Within PBE, Ta2MoCN2 (space group Pm) is found to have a volume of the conventional unit cell of 64.44 Å³ and a number of atoms in the cell of 6.